At the EAM (force field) level, MgZrAg [P4/nmm] (remark: doubtful: it relaxed to a cell whose proportions differ from the given one's by over 8%) shows a unit cell volume (Z = 2) of 126.2 Å³. At the r²SCAN+rVV10 level, tetragonal Ca3Bi5 [I-4m2] shows a volume of the conventional unit cell (Z = 2) of 486.9 Å³. At the PBEsol level, orthorhombic TiNb3Ga4 [Pmm2] shows a volume of the conventional unit cell of 128.6 Å³, a number of formula units Z of 1 and a volume per atom of 16.08 Å³. At the HSE06 level, orthorhombic Al3BP4 [Amm2] shows a unit cell volume (16 atoms) of 290.0 Å³.